r²SCAN gives trigonal W3C2 [P31m] a volume of the conventional unit cell of 175.2 Å³, a number of formula units Z of 3 and a volume per atom of 11.68 Å³.

r²SCAN+D3(BJ) predicts that GeSSe [Pccm] has a unit cell volume (Z = 4) of 331.4 Å³.